Simulation summary

Within SevenNet-0 (machine-learned potential), RbAlS2 [Ama2] is found to have a unit-cell volume (16 atoms) of 535.1 Å³.
Within GGA-PBEsol, Al2PAsO8 [Cmmm] is found to have a unit-cell volume (24 atoms) of 205.3 Å³.